ZrSe2 (space group P-6m2), layer: kind 1 of 3 | r2SCAN+rVV10 | single-layer electron affinity 5.58 eV | single-layer thickness (outermost atoms, center to center) 3.35 angstrom | single-layer strain on separation from the parent crystal -1.2 % | center-to-center distance between adjacent layers in the bulk 6.42 angstrom | shortest interatomic distance between layers 3.79 angstrom
LiAuBr4 (space group P2_1/c) | r2SCAN+rVV10 | single-layer electron affinity 5.74 eV | single-layer thickness (outermost atoms, center to center) 3.34 angstrom | center-to-center distance between adjacent layers in the bulk 6.01 angstrom | shortest interatomic distance between layers 3.54 angstrom
ZrTeSe4 (space group C2/m) | r2SCAN+rVV10 | single-layer electron affinity 4.73 eV | single-layer thickness (outermost atoms, center to center) 3.19 angstrom | single-layer strain on separation from the parent crystal 0.0 % | center-to-center distance between adjacent layers in the bulk 6.13 angstrom | shortest interatomic distance between layers 3.64 angstrom
Sr2Bi2S5 (space group P-3m1) | r2SCAN+rVV10 | single-layer electron affinity 5.02 eV | single-layer thickness (outermost atoms, center to center) 13.53 angstrom | single-layer strain on separation from the parent crystal -0.2 % | center-to-center distance between adjacent layers in the bulk 16.23 angstrom | shortest interatomic distance between layers 3.63 angstrom
Sn3VBr8 (space group R-3m) | r2SCAN+U+rVV10 | single-layer electron affinity 3.79 eV | single-layer thickness (outermost atoms, center to center) 3.48 angstrom | center-to-center distance between adjacent layers in the bulk 6.33 angstrom | shortest interatomic distance between layers 3.76 angstrom